Computed values

Q: What does rev-vdW-DF2 give for hexagonal ScBN2 (#187)?
A: The unit cell volume is 43.69 Å³ and the number of atoms in the cell is 4.

Task: estimate the r²SCAN+U result for monoclinic Ba3Co3O8 (#15).
Answer: unit cell volume (56 atoms) 836.1 Å³ and volume per atom 14.93 Å³

Task: estimate the DFT (r2SCAN) result for rhombohedral Sc2SbSe (#166).
Answer: unit cell volume (hexagonal axes, Z = 3) 274.1 Å³

Task: estimate the rVV10 result for trigonal TaZr2S6 (#164).
Answer: unit cell volume (Z = 1) 197.7 Å³

Task: estimate the r²SCAN0 result for 1T-titanium diselenide.
Answer: unit cell volume 69.84 Å³ and number of formula units Z 1

Q: What does SevenNet-l3i5 (machine-learned potential) give for monoclinic LuScTa2O8 (#3)?
A: The unit cell volume is 148.0 Å³ and the number of atoms in the cell is 12.

Q: What does rSCAN give for SbO2F (P4/mmm)?
A: The unit cell volume (Z = 1) is 58.17 Å³.

Task: estimate the DFT (r2SCAN) result for tetragonal Ni4Pt4Ga (#139).
Answer: unit cell volume 235.4 Å³ and number of atoms in the cell 18

Task: estimate the r²SCAN+rVV10 result for orthorhombic FeSn2TaO8 (#71) (remark: not the ground state).
Answer: unit cell volume 554.8 Å³ and number of atoms in the cell 48

Task: estimate the MS2 result for zinc-blende InAs (F-43m).
Answer: unit cell volume (8 atoms) 226.4 Å³

Q: What does DFT-PBEsol give for TiGa7 (Fm-3m)?
A: The unit cell volume is 529.8 Å³ and the number of formula units Z is 4.

Q: What does DFT-PBE give for 4H-silicon?
A: The unit cell volume (8 atoms) is 163.3 Å³.

Q: What does DFT (r2SCAN) give for monoclinic Tl2GaF8 (#12)?
A: The unit cell volume (Z = 2) is 293.9 Å³.

Q: What does r²SCAN+U give for monoclinic CuCo2FeO5 (#11)?
A: The unit cell volume is 350.6 Å³, the number of formula units Z is 4 and the volume per atom is 9.740 Å³.

Task: estimate the DFT-PBEsol result for rhombohedral KLiNb2O6 (#146).
Answer: unit cell volume (hexagonal axes) 449.3 Å³, number of formula units Z 3 and volume per atom 14.98 Å³

Task: estimate the rVV10 result for Sn2O3 (C2/m).
Answer: unit cell volume (20 atoms) 321.3 Å³

Q: What does DFT (r2SCAN) give for CoSn2 (I4/mcm)?
A: The unit cell volume is 216.2 Å³ and the number of atoms in the cell is 12.

Task: estimate the DFT (r2SCAN) result for HfZr3O8 (I-42m).
Answer: unit cell volume (24 atoms) 269.2 Å³

Q: What does DFT-PBEsol give for orthorhombic Y2Nb3FeGe4 (#21)?
A: The unit cell volume (Z = 2) is 368.0 Å³.

Task: estimate the DFT (r2SCAN) result for cubic In4Sn4BiSb3 (#215).
Answer: unit cell volume (Z = 1) 391.3 Å³ and volume per atom 32.61 Å³

Task: estimate the HSE12s result for Ag2ClBr (I-42d).
Answer: unit cell volume (16 atoms) 471.1 Å³

Task: estimate the DFT (LDA) result for rhombohedral zirconium diselenide (#160).
Answer: unit cell volume (hexagonal axes) 211.4 Å³, number of atoms in the cell 9 and volume per atom 23.49 Å³

Task: estimate the DFT (r2SCAN) result for monoclinic Cs2Rb4Be2O5 (#12).
Answer: unit cell volume (26 atoms) 527.3 Å³

Q: What does DFT (r2SCAN) give for orthorhombic Sr2CuSi (#38)?
A: The unit cell volume is 225.1 Å³, the number of atoms in the cell is 8 and the volume per atom is 28.14 Å³.